Simulation summary

monoclinic ordered Hg0.25Zn0.75S (space group Cm, #8) / Stillinger-Weber (force field) / cell volume 338.5 Å³ / number of atoms in the cell 16